With HSE06+D3(BJ), we obtain for ReWS3Se (P3m1) a unit cell volume of 208.4 Å³ and a number of formula units Z of 2.
Calculations on SnSiF6 (R-3m) with r2SCAN+rVV10 yield a unit cell volume (hexagonal axes) of 279.1 Å³ and a number of formula units Z of 3.
With r2SCAN meta-GGA, we obtain for monoclinic Hf3Lu2O14Ta2 (No. 12) a unit cell volume of 548.5 Å³, a number of formula units Z of 2 and a volume per atom of 13.06 Å³.
With r2SCAN meta-GGA, we obtain for Ca3Cu4Ga4 (I-43m) a unit cell volume (22 atoms) of 417.3 Å³.